Simulation summary

With DFT (r2SCAN), we obtain for the (213) surface of Ag2BeSnS4 in I-42m (remark: may be polar) a surface energy of 0.53 J m⁻².
With r2SCAN+rVV10, we obtain for Ba4In2Se2S5 in P4/mbm an rms vibrational amplitude of barium along a single axis at T = 0 K of 0.041 Å, an rms vibrational amplitude of indium along a single axis at T = 0 K of 0.040 Å, an rms vibrational amplitude of selenium along a single axis at T = 0 K of 0.048 Å and an rms vibrational amplitude of sulfur along a single axis at T = 0 K of 0.056 Å.
Calculations on Zn3STeSe in Cc with PET-OMAD-S (machine-learned potential) yield a V/N of 22.9 A^3/atom.
Calculations on TiSi2(001) (Fddd) deposited on Cs2PbCl6(111) (Fm-3m) with r2SCAN+rVV10 yield a smallest cross-interface atomic separation of 2.32 Å and an interface dipole (ID) of -1.43 eV.